When YCr2Fe4Ge6 (Cmcm) is calculated with DFT (PBE), the conventional cell volume (Z = 4) is 744.1 Å³.